Simulation summary

Calculations on Hg3V2O6 (P-1) (carriers: holes) with HSE06 hybrid DFT yield a minimum effective mass of holes over all directions at the HSE06 level of 0.31 m0, a m_h* in the heaviest direction (HSE06) of 41.26 m0, an assured DOS mass m_d* for holes from HSE06 of 3.07 m0, a valence-band N_v*K* at the HSE06 level of 7.7, an assured N_v*K* for holes (HSE06) of 7.7 and a smallest HSE06-calculated vertical energy distance from the hole band to the next band near the VB edge of 1.63 eV.